{"formula": "Li23N8H", "sg": "P3m1, No. 156", "case": "ion: Li, by: vacancy, directions: 3", "xc": "HSE06 (on a learned potential's structures, which DFT didn't relax again where its forces were small, with any size correction from that potential's own relaxations, and in HSE06's lattice)", "activation energy for lithium migration in all three dimensions by the vacancy mechanism, calculated with HSE06 [eV]": 0.27}